Ga₇Ir₄La₃ [C2/m, no. 12] | r²SCAN | number of electrons in occupied 5d states per La atom: 2.2 | occupied La 5d band centre relative to E_F: -2.95 eV | number of electrons in occupied 4f states per La atom: 0.2 | occupied La 4f band centre relative to E_F: -1.82 eV | number of electrons in occupied 5d states per Ir atom: 8.1 | occupied Ir 5d band centre relative to E_F: -2.57 eV